First-principles data

In the lab, InGaO3 (amorphous) shows an electron mobility of 1 cm²/(V s) (film, 1e+18 carriers per cm³, 298 K, Hall mobility, approximate, 50% Ga cation content). Calculations on InGaO3 (indium gallium oxide) (space group R-3, #148) (temperature: 300, bands: hse06, carriers: electrons, doping: 19) with AMSET (r2SCAN's bands fitted to HSE06's, with spin-orbit coupling) yield a mobility of electrons at 300 K by AMSET of 355 cm²/(V s), a mobility of electrons at 300 K by AMSET along the second-best axis of 354 cm²/(V s), a share of polar phonons in the pure crystal's scattering of electrons at 300 K of 97 %, a rate at which polar phonons scatter electrons in the pure crystal at 300 K of 20.5 per ps, a mobility with 10¹⁹ electrons per cm³ at 300 K by AMSET of 217 cm²/(V s) and a conductivity with 10¹⁹ electrons per cm³ at 300 K by AMSET of 348 S/cm.